Q: What does DFT (r2SCAN) give for Si15N19 (space group C2/m)?
A: The electrons' least distance to the next band, among the states near their edge is 0.19 eV, the holes' least distance to the next band, among the states near their edge is 0.57 eV, the distance from the electrons' edge to the other spin's is 0.00 eV and the distance from the holes' edge to the other spin's is 0.00 eV.